compound & space group & method & result \\
\hline
ordered Mg$_{0.5}$Cd$_{0.5}$CuO$_2$ & No. 99 & r2SCAN+rVV10 & unit cell volume (8 atoms) 101.4 Å³ \\
KNaSe & P4/nmm & r2SCAN+D4 & unit cell volume 171.4 Å³; number of formula units Z 2; volume per atom 28.57 Å³ \\
CaPb$_2$Te$_2$Se & No. 71 & PBEsol & unit cell volume 374.2 Å³; number of atoms in the cell 12 \\
SrCaPt$_2$Zn & No. 44 & HSE06 & unit cell volume 224.4 Å³; number of formula units Z 2 \\
Sr4IrO6 & R-3c & r2SCAN & unit cell volume (hexagonal axes) 977.5 Å³; number of formula units Z 6 \\
Lu$_7$GeNb$_7$WO$_{32}$ & No. 1 & r2SCAN & unit cell volume 574.1 Å³; number of formula units Z 1 \\
Ga$_2$AlP$_3$ & No. 119 & PBE & unit cell volume 250.2 Å³; number of formula units Z 2 \\
Ga$_7$P$_5$Sb$_2$ & No. 160 & PBEsol & unit cell volume (hexagonal axes) 938.7 Å³; number of atoms in the cell 42 \\
NbGa & No. 65 & r2SCAN+rVV10 & unit cell volume 65.36 Å³; number of formula units Z 2; volume per atom 16.34 Å³ \\
ZnCd$_3$SeTe$_3$ & No. 160 & r2SCAN & unit cell volume (hexagonal axes) 768.7 Å³; number of formula units Z 3; volume per atom 32.03 Å³ \\
InGaPAs & P3m1 & HSE06 & unit cell volume 292.0 Å³; number of formula units Z 3; volume per atom 24.33 Å³ \\
BaSr$_3$Bi$_2$O & No. 107 & HSE06 & unit cell volume (14 atoms) 464.4 Å³; volume per atom 33.17 Å³ \\
Cs$_3$Ag$_4$C$_{16}$Cl$_7$ & No. 6 & r2SCAN+rVV10 & unit cell volume (30 atoms) 526.2 Å³; volume per atom 17.54 Å³ \\
CaCu4P2 & R-3m & MACE-MPA-0 (machine-learned potential) & unit cell volume (hexagonal axes, 21 atoms) 313.9 Å³ \\
VSb2O5 & C2/c & PBE & unit cell volume 550.4 Å³; number of formula units Z 4 \\
NdFe4B4 & P42/n & r2SCAN & unit cell volume 195.5 Å³; number of formula units Z 2; volume per atom 10.86 Å³ \\
AgRh$_7$ & No. 166 & r2SCAN & unit cell volume (hexagonal axes) 340.0 Å³; number of atoms in the cell 24 \\
Ga$_2$Ti$_2$O$_7$ & No. 14 & r2SCAN & unit cell volume (22 atoms) 275.4 Å³ \\
AuAgIn3Sn & Pmm2 & HISS & unit cell volume 144.5 Å³; number of formula units Z 1 \\
AgInSTe & No. 24 & PET-OMat-S (machine-learned potential) & unit cell volume 476.2 Å³; number of atoms in the cell 16 \\
Ag$_2$Cu$_3$NiSn$_2$ & No. 160 & PBE & unit cell volume (hexagonal axes, 24 atoms) 386.6 Å³ \\
Ca$_2$RuH$_6$ & No. 225 & r2SCAN & unit cell volume 370.4 Å³; number of atoms in the cell 36 \\
zirconium(IV) oxide & No. 51 & PBE & unit cell volume 408.4 Å³; number of atoms in the cell 18; volume per atom 22.69 Å³ \\
In$_4$As$_3$Sb & No. 115 & r2SCAN & unit cell volume 241.1 Å³; number of formula units Z 1; volume per atom 30.14 Å³ \\